DFT results

Crystal & Symmetry & Case & Theory & Remark & Result & observed \\
\hline
Mg2Pt & I4/mcm, no. 140 & - & DFT-r2SCAN & - & single-crystal elastic constant C11 116 GPa; single-crystal elastic constant C12 75.6 GPa; single-crystal elastic constant C13 28.2 GPa; single-crystal elastic constant C33 190 GPa; single-crystal elastic constant C44 39.1 GPa; single-crystal elastic constant C66 64.0 GPa & - \\
Sc4HfN4 & I4/m, no. 87 & - & DFT-r2SCAN & - & bulk modulus B0 179 GPa & - \\
galenobismutite (PbBi2S4) & - & - & B3LYP, Reuss's bound, as under hydrostatic pressure & it relaxed far from the starting structure & bulk modulus B0 20 GPa & bulk modulus 51 GPa (galenobismutite, single crystal, third-order Birch-Murnaghan fit to 20.9 GPa, X-ray diffraction under pressure) \\
C10H20I8S4 & P-1 & - & r²SCAN+rVV10 shifted to the HSE06 gap & - & zero-frequency electronic refractive index 2.19; high-frequency relative permittivity 4.80; refractive index at a wavelength of 589 nm 2.40; Δn (long-wavelength limit) 0.685; birefringence (λ = 589 nm) 0.949; constringence 6.3 & - \\
SrAg5(10-10) slab & P6/mmm, no. 191 & - & DFT-r2SCAN & - & meta-GGA (r2SCAN) adsorption energy for *H -0.44 eV; E_ads of OOH (r2SCAN) 1.427 eV; difference in adsorption energy (H minus OOH) at the r2SCAN level -1.86 eV & - \\
AgAlSiS4 & I-4 & -0.5% biaxial strain in the (001) plane & N12 & without LO-TO splitting & ω_max(Γ) 532 cm-1 & - \\
AgScF4 & P4/mmm, no. 123 & - & RS-DDH & - & computed VBM–CBM gap 6.07 eV & - \\
ordered SrTe0.8S0.2 & I4/mmm, no. 139 & - & r²SCAN+rVV10 & - & Vzz(S) -2.06 ×10²¹ V/m²; S quadrupolar asymmetry parameter ηQ 0.00; magnitude of the S quadrupole coupling constant 3.46 MHz; highest zero-field quadrupole resonance frequency of the S nuclei 1.73 MHz & - \\
Ti2Ag3(110) slab & P4/nmm, no. 129 & 4.7 Å thick & DFT-HSE06 & - & total magnetic moment per atom 0.73 Bohr magnetons per atom & - \\
glassy Al2O3-SiO2-Ta2O5 (molar ratio 26.5:52.9:20.6) & - & - & DFT-HSE06 & a learned potential made the glass & computed gap with tail states 5.123 eV & - \\
Cd2Mg6S5Te3 & P3m1 & -0.5% biaxial strain in the (0001) plane & B3LYP & - & computed lowest direct bandgap 1.714 eV & - \\
Y3Ru2Ga & P4/mmm & - & DFT-r2SCAN & - & modulus of rigidity 46.0 GPa; elastic modulus 119 GPa; Poisson's ratio 0.30; mass density 7.21 g/cm^3; bulk modulus (K) 96.7 GPa; universal anisotropy index A^U 0.06 & - \\
Nb3BrCl7 & Cm, no. 8 & - & r²SCAN+rVV10 & - & energy above hull (E_hull) 6 meV per atom; E_coh 4.40 eV atom⁻¹; mass density 4.00 g/cm^3 & - \\
YMnAl2 & Cmcm & - & DFT-PBEsol & - & heat of formation -0.30 eV atom⁻¹ & - \\
FePt4Zn & P4/mmm, no. 123 & biaxial ε∥ = -1.5%, (001) plane & DFT (LDA) & - & total magnetic moment per atom 0.55 Bohr magnetons per atom & - \\
orthorhombic ZnAs & - & - & DFT-HSE06 & - & highest principal lattice thermal conductivity at 300 K from the Peierls–Boltzmann equation with the HSE06 hybrid functional 3.45 W/mK & - \\